Computed values

We ran r2SCAN meta-GGA on hexagonal Hf2MnZn3 [P6_3/mmc] and found that its unit cell volume is 194.9 Å³ and its number of formula units Z is 2.
When tetragonal Sr8RuSi [P4/nmm] is calculated with r2SCAN meta-GGA, the conventional cell volume (20 atoms) is 939.8 Å³ and the volume per atom is 46.99 Å³.
When monoclinic GeSiO4 [Cc] is calculated with MACE-MPA-0 (machine-learned potential), the volume of the conventional unit cell is 394.1 Å³, the number of atoms in the cell is 24 and the volume per atom is 16.42 Å³.
We ran DFT (PBEsol) on monoclinic Hf2GeSi3 [C2] and found that its cell volume V is 194.4 Å³ and its number of atoms in the cell is 12.
We ran MACE-MPA-0 (machine-learned potential) on monoclinic FePtNi4 [C2/m] and found that its volume of the unit cell is 143.6 Å³ and its number of formula units Z is 2.
We ran r2SCAN meta-GGA on AgCuPdF6 [P42nm] and found that its cell volume (18 atoms) is 237.6 Å³.
We ran HSE06 hybrid DFT on triclinic AgPd(IO3)3 [P-1] (remark: it relaxed far from the starting structure) and found that its unit-cell volume (28 atoms) is 474.6 Å³ and its volume per atom is 16.95 Å³.
When orthorhombic CeTe3 [Cmcm] is calculated with BEEF-vdW, the conventional cell volume is 526.7 Å³ and the number of formula units Z is 4.
When SrIrNiZn [R3m] is calculated with DFT (PBEsol), the unit cell volume (hexagonal axes, 12 atoms) is 237.2 Å³.
When tetragonal NdSb2O4Cl [P4/mmm] is calculated with MACE-MPA-0 (machine-learned potential), the volume of the conventional unit cell is 132.0 Å³ and the number of formula units Z is 1.
When trigonal Rh3NiGa2 [P-3m1] is calculated with PET-OMat-S (machine-learned potential), the cell volume V is 81.19 Å³ and the number of atoms in the cell is 6.
When hexagonal WTa2S4Se2 [P-6m2] is calculated with r²SCAN+D3(BJ), the unit cell volume is 182.8 Å³, the number of atoms in the cell is 9 and the volume per atom is 20.31 Å³.